Task: estimate the r2SCAN+rVV10 result for TeSe [P3221].
Answer: conventional cell volume 181.8 Å³ and number of atoms in the cell 6

Q: What does DFT (r2SCAN) give for Ca3YLu2Co6 [Cmmm]?
A: The conventional cell volume is 434.1 Å³ and the number of formula units Z is 2.

Q: What does r2SCAN+rVV10 give for Li2PbCl6 [C2/m]?
A: The conventional cell volume (18 atoms) is 420.1 Å³.

Task: estimate the DFT (r2SCAN) result for CuInSnS4 [Imma].
Answer: conventional cell volume 582.4 Å³ and number of formula units Z 4